Crystal & Space group & Functional & Result \\
\hline
Ge3 Sn1 & P3m1, No. 156 & PET-OMAD-S (machine-learned potential) & unit cell volume 204.5 Å³; number of formula units Z 2; volume per atom 25.57 Å³ \\
Ge1 In1 Sb1 & R3m, No. 160 & r²SCAN & volume of the conventional unit cell (hexagonal axes, 9 atoms) 253.7 Å³ \\
Li1 Ni5 & Cmmm, No. 65 & MACE-MPA-0 (machine-learned potential) & unit cell volume 132.1 Å³; number of atoms in the cell 12; volume per atom 11.01 Å³ \\
Mo1 N2 Ta1 & P3m1, No. 156 & PBE & unit cell volume (Z = 2) 101.3 Å³; volume per atom 12.66 Å³ \\
TlCuTe & P4/nmm & r2SCAN+rVV10 & unit cell volume (Z = 2) 155.2 Å³ \\
Al4 Mn7 Ni5 & P-43m, No. 215 & r²SCAN & unit-cell volume 202.9 Å³; number of atoms in the cell 16; volume per atom 12.68 Å³ \\
Cd1 Na1 O4 P1 & I-4, No. 82 & PBEsol & volume of the conventional unit cell (14 atoms) 216.3 Å³ \\
Cu4 Pb2 Zr3 & P-62m, No. 189 & SevenNet-0 (machine-learned potential) & volume of the conventional unit cell (Z = 1) 166.8 Å³ \\